{"formula": "GaSiAsSe", "sg": "P-6m2", "case": "temperature: 300, mass of: Ga, mass: 24.0", "xc": "Boltzmann equation in r²SCAN+D4, with Ga's mass set to 24", "share of the lattice thermal conductivity that is tunnelling between modes at 300 K by the Boltzmann equation in r2SCAN, with one element's mass changed [%]": 0.09, "share of the heat-carrying phonons' scattering that is by four-phonon collisions at 300 K by the Boltzmann equation in r2SCAN, with one element's mass changed [%]": 13.0, "free path beyond which half of the heat is carried at 300 K by the Boltzmann equation in r2SCAN, with one element's mass changed [nm]": 162.0, "lattice thermal conductivity along a at 300 K by the Boltzmann equation in r2SCAN, with one element's mass changed [W/(m K)]": 64.28, "lattice thermal conductivity along b at 300 K by the Boltzmann equation in r2SCAN, with one element's mass changed [W/(m K)]": 64.28, "lattice thermal conductivity along c at 300 K by the Boltzmann equation in r2SCAN, with one element's mass changed [W/(m K)]": 1.53}
{"formula": "Ca5P8", "sg": "C2/m", "case": "temperature: 300, grain: 50, mass of: Ca, mass: 15.0", "xc": "Boltzmann equation in r²SCAN, with Ca's mass set to 15", "share of the lattice thermal conductivity that is tunnelling between modes at 300 K by the Boltzmann equation in r2SCAN, with one element's mass changed [%]": 3.00, "share of the heat-carrying phonons' scattering that is by four-phonon collisions at 300 K by the Boltzmann equation in r2SCAN, with one element's mass changed [%]": 7.0, "free path beyond which half of the heat is carried at 300 K by the Boltzmann equation in r2SCAN, with one element's mass changed [nm]": 44.1, "lattice thermal conductivity along a at 300 K by the Boltzmann equation in r2SCAN, with one element's mass changed [W/(m K)]": 7.12, "lattice thermal conductivity along b at 300 K by the Boltzmann equation in r2SCAN, with one element's mass changed [W/(m K)]": 6.75, "lattice thermal conductivity along c at 300 K by the Boltzmann equation in r2SCAN, with one element's mass changed [W/(m K)]": 8.21}